First-principles data

[DFT-r2SCAN] TlPbBr3 [Pm-3m]: unit cell volume = 202.9 Å³, number of formula units Z = 1
[DFT-r2SCAN] CdPd₃Fe [Cmmm, No. 65]: unit cell volume (Z = 4) = 306.0 Å³, volume per atom = 15.30 Å³
[PET-MAD-S 1.6 (machine-learned potential)] Nb₄TiC₂N₃ [R3m, No. 160]: unit cell volume (hexagonal axes) = 326.5 Å³, number of formula units Z = 3, volume per atom = 10.88 Å³
[DFT-r2SCAN] ZnCa₂O₃ [P3̄m1, No. 164]: unit cell volume (6 atoms) = 73.93 Å³
[r²SCAN+rVV10] CrRbSe₂ [R3m, No. 160]: unit cell volume (hexagonal axes) = 315.5 Å³, number of formula units Z = 3
[DFT (LDA)] ordered MgSn₀.₅Ge₀.₅O₃ [R3, No. 146]: unit cell volume (hexagonal axes, 30 atoms) = 305.8 Å³, volume per atom = 10.19 Å³
[r²SCAN+rVV10] tetragonal CuMnAs [P4/nmm, No. 129]: unit cell volume = 88.86 Å³, number of atoms in the cell = 6
[rev-vdW-DF2] SnPbS₂ [R3̄m, No. 166]: unit cell volume (hexagonal axes) = 306.3 Å³, number of atoms in the cell = 12